Calculated properties

r2SCAN gives InLaTeO6 (P312) a B0 of 134 GPa.
r2SCAN gives Sn8Ba3Li4 (C2/m) a B0 of 33 GPa.
r2SCAN+rVV10 gives Ta2Te (P4/nmm) a B0 of 73 GPa.
r2SCAN predicts that Ir3CrY2 (R-3m) has a B0 of 174 GPa.